DFT results

triclinic ScNiNa<sub>2</sub>O<sub>4</sub> [P-1]; r²SCAN+U; density 4.12 g/cm³; energy above competing phases 41 meV/atom
rhombohedral NaKB<sub>2</sub>O<sub>4</sub> [R3]; GGA-PBEsol; density 2.42 g/cm³
tetragonal MnMgGe [P4/nmm]; r²SCAN+rVV10; density 4.85 g/cm³; energy above competing phases -28 meV/atom; cohesive energy 3.42 eV/atom; states at Fermi level 0.29 per eV per atom
cubic NiFe [Pm-3m]; r²SCAN; density 8.29 g/cm³; energy above competing phases 141 meV/atom; cohesive energy 4.62 eV/atom; states at Fermi level 1.24 per eV per atom; vs expt.: NiFe (tetrataenite, P4/mmm): density = 8.28 g/cm³
orthorhombic AuCuS [Cmme]; r²SCAN; density 7.35 g/cm³; energy above competing phases 73 meV/atom; cohesive energy 3.55 eV/atom
orthorhombic Ga<sub>6</sub>Fe<sub>4</sub>Mn<sub>2</sub>Ti [Immm]; r²SCAN; density 7.40 g/cm³; cohesive energy 3.82 eV/atom; states at Fermi level 0.379 per eV per atom
celestine (SrSO4) [Pnma]; r²SCAN; density 3.96 g/cm³; energy above competing phases -324 meV/atom; cohesive energy 5.11 eV/atom; vs expt.: density = 3.96 g/cm³ (α, rhombic, 293 K)
tetragonal TiGeTe [P4/nmm]; r²SCAN+rVV10; density 6.55 g/cm³; energy above competing phases 0 meV/atom; cohesive energy 4.46 eV/atom; states at Fermi level 0.28 per eV per atom
cubic SnPtLi<sub>2</sub> [F-43m]; r²SCAN+rVV10; density 8.78 g/cm³; energy above competing phases -59 meV/atom; cohesive energy 3.88 eV/atom; states at Fermi level 0.32 per eV per atom
cubic Ir<sub>3</sub>ScB [Pm-3m]; r²SCAN; density 15.05 g/cm³; cohesive energy 7.02 eV/atom; states at Fermi level 0.42 per eV per atom
ScBeSi2 [P4/nmm]; GGA-PBE; density 3.13 g/cm³; energy above competing phases 34 meV/atom; cohesive energy 4.64 eV/atom; states at Fermi level 0.34 per eV per atom
monoclinic BiBa<sub>4</sub>KP<sub>2</sub> [C2/c], no spin; r²SCAN+rVV10; density 4.62 g/cm³; cohesive energy 3.55 eV/atom